r2SCAN run on NiAsP (space group Pmn21) finished: resistivity–mean free path product along the worst axis = 25.3 ×10⁻¹⁶ Ω m²